Simulation summary

Compound	Space group	Method	Result
Ca3HfNb3N8	R-3m	DFT-r2SCAN	absorption cross section per particle volume (C_abs/V) for a small sphere immersed in water, 400 to 700 nm 7.4 μm²/μm³; absorption cross section per particle volume (C_abs/V) for a small sphere immersed in water, 700 to 1350 nm 6.6 μm²/μm³
orthorhombic Y4Ni3Al	Pmm2	DFT-r2SCAN	CIELAB a* − b* -0.8